Simulation summary

PbGeSi (P-3m1, trigonal), +1.2% biaxial strain in the (0001) plane by r2SCAN → strain perpendicular to the (0001) plane -2.481 %
NiMoO3 (R-3, rhombohedral), -1% biaxial strain in the (0001) plane by r2SCAN → strain perpendicular to the (0001) plane 0.904 %
Hf3Si3N8 (R3, rhombohedral), +1.5% biaxial strain in the (0001) plane by PBEsol → strain perpendicular to the (0001) plane -0.684 %
PtTe (R-3m, rhombohedral), -0.8% biaxial strain in the (0001) plane by r2SCAN+D3(BJ) → strain perpendicular to the (0001) plane 1.074 %